Simulation summary

| formula | symmetry | method | remark | 300 K electron mean free path [nm] |
|---|---|---|---|---|
| cubic ZrAl3 | - | GGA-PBEsol | - | 10.67 |
| cubic Nb | Im-3m | r²SCAN | - | 2.394 |
| CsCl-type MgRh | Pm-3m | GGA-PBEsol | - | 15.68 |
| hexagonal Ag1 Ga2 Ti1 | P-6m2 | r²SCAN | doubtful | 4.993 |